DFT results

Q: What does PBEsol give for NbPt (Amm2, no. 38) (-0.5% uniaxial strain along [001])?
A: The lowest zone-centre optic mode frequency (negative when imaginary) is 81.48 cm⁻¹.